Simulation summary

Q: What does DFT (PBEsol) give for SiGe (I-4m2)?
A: The conventional cell volume is 66.56 Å³ and the number of formula units Z is 2.

Q: What does SOGGA give for LaZnSi (F222)?
A: The conventional cell volume is 511.8 Å³ and the number of atoms in the cell is 24.

Q: What does SG4 give for CsRbLi<sub>2</sub>Te<sub>2</sub> (P4mm)?
A: The conventional cell volume is 197.6 Å³, the number of formula units Z is 1 and the volume per atom is 32.93 Å³.

Task: estimate the r2SCAN+D3(BJ)-ATM result for K<sub>2</sub>UO<sub>4</sub> (I4/mmm).
Answer: conventional cell volume (14 atoms) 246.2 Å³ and volume per atom 17.58 Å³